DFT results

Pb6Se4S (space group #5) by PBEsol => v_t (polycrystal) 1.409 km s⁻¹, elastic-constant Debye temperature T_D 153.0 K
RbCaGaTe3 (space group #63) by r2SCAN+rVV10 => principal component of the electric field gradient at the rubidium site -0.36 ×10²¹ V/m², Rb-site field-gradient asymmetry parameter 0.31, magnitude of the Rb quadrupole coupling constant 1.15 MHz, highest zero-field quadrupole resonance frequency of the Rb nuclei 0.584 MHz, principal component of the electric field gradient at the calcium site 1.24 ×10²¹ V/m², Ca-site field-gradient asymmetry parameter 0.35
Sn2CdO2Cl2 (space group C2/m) by rVV10 => lowest Γ-point phonon frequency excluding acoustic modes (imaginary reported as negative) 60.16 cm⁻¹
Mg4Hg2Te3S3 (space group #1) by PET-OMAD-S (machine-learned potential) => mean atomic volume 28.2 A^3/atom